First-principles data

ZnBeTe2 (space group P-4m2) was studied in r2SCAN+rVV10 (remark: without LO-TO splitting), where its highest-frequency Γ mode without LO–TO splitting equals 469 cm^-1. Ba6Hf5S16 (space group I4/mmm) was studied in r2SCAN+rVV10 (remark: without LO-TO splitting), where its highest-frequency Γ mode without LO–TO splitting equals 428 cm^-1. In5Sn (space group C2) was studied in MACE-MPA-0 (machine-learned potential) (remark: without LO-TO splitting), where its highest-frequency Γ mode without LO–TO splitting equals 96 cm^-1. Within PET-MAD-S 1.6+D3(BJ) (machine-learned potential), InAl4P4Sb (space group R3m) (remark: without LO-TO splitting) is found to have a highest-frequency Γ mode without LO–TO splitting of 464 cm^-1. Within r2SCAN+rVV10, NaDySe2 (space group R-3m) (remark: without LO-TO splitting) is found to have a highest-frequency Γ mode without LO–TO splitting of 192 cm^-1. CaNi(CO3)2 (space group R-3) was studied in r2SCAN+U (remark: without LO-TO splitting), where its highest-frequency Γ mode without LO–TO splitting equals 1437 cm^-1. Ba2TlIO6 (space group R-3) was studied in DFT-PBEsol (remark: without LO-TO splitting), where its highest-frequency Γ mode without LO–TO splitting equals 617 cm^-1. Within DFT (r2SCAN), CsNH2SO3 (space group Pnma) (remark: has imaginary modes; without LO-TO splitting) is found to have a highest-frequency Γ mode without LO–TO splitting of 3491 cm^-1. Within DFT (r2SCAN), NaAcSeTe (space group R3m) (remark: without LO-TO splitting) is found to have a highest-frequency Γ mode without LO–TO splitting of 152 cm^-1. W2VSi2C5 (space group P3m1) was studied in PET-MAD-S 1.6 (machine-learned potential) (remark: without LO-TO splitting), where its highest-frequency Γ mode without LO–TO splitting equals 777 cm^-1. Within DFT (r2SCAN), Ba2CaMgAl2F14 (space group C2/c) (remark: without LO-TO splitting) is found to have a highest-frequency Γ mode without LO–TO splitting of 672 cm^-1. Ba3Sr3As4P2 (space group P-62m) was studied in r2SCAN+rVV10 (remark: without LO-TO splitting), where its highest-frequency Γ mode without LO–TO splitting equals 363 cm^-1. Within DFT-PBEsol, HfTi7N8O4 (space group Imm2) (remark: without LO-TO splitting) is found to have a highest-frequency Γ mode without LO–TO splitting of 911 cm^-1. Within r2SCAN+D3(BJ)-ATM, 2H-YCuO2 (-1.6% [0001] uniaxial strain) (remark: without LO-TO splitting) is found to have a highest-frequency Γ mode without LO–TO splitting of 760 cm^-1. SrGeV2O8 (space group C2/m) was studied in DFT (r2SCAN) (remark: has imaginary modes; without LO-TO splitting), where its highest-frequency Γ mode without LO–TO splitting equals 974 cm^-1. AgYS2O8 (space group C2/m) was studied in MACE-MPA-0 (machine-learned potential) (remark: doubtful: it relaxed to a cell whose proportions differ from the given one's by over 8%; without LO-TO splitting), where its highest-frequency Γ mode without LO–TO splitting equals 1143 cm^-1.